DFT results

crystal & symmetry & case & method & work function [eV] \\
\hline
V3CrMn & Cmcm & (001) surface, 8.1 Å film & r2SCAN-L & 4.68 \\